Crystal; Symmetry; Method; Remark; Result
SrMnIn2; #129; PET-OMat-S (machine-learned potential); doubtful: it relaxed to a cell whose proportions differ from the given one's by over 8%; "unit cell volume 232.2 Å³; number of formula units Z 2; volume per atom 29.02 Å³"
Ti2TaAu2C2; #166; DFT-r2SCAN; -; "unit cell volume (hexagonal axes) 288.3 Å³; number of formula units Z 3"
Cs2Rb2AuIBr2; Cmmm; WC; -; "unit cell volume 700.2 Å³; number of atoms in the cell 16"
TiWO5; #8; DFT-HSE06; -; unit cell volume (14 atoms) 183.8 Å³